{"formula": "θ-Al2O3", "sg": "C2/m", "case": "Si on Al's site next to a vacancy of Al", "xc": "HSE06", "remark": "the host may rearrange around Si_Al–v_Al(+2)", "spin magnetic moment in the +2 charge state [μB]": 4}
{"formula": "rhombohedral Ba₄GdMn₃O₁₂", "sg": "R-3m, No. 166", "xc": "r2SCAN+U", "gadolinium electric field gradient (Vzz) [×10²¹ V/m²]": -0.41, "(Vxx − Vyy)/Vzz at the Gd site": 0.00, "magnitude of the Gd quadrupole coupling constant [MHz]": 12.6, "Gd NQR frequency ν_NQR (highest line) [MHz]": 6.29}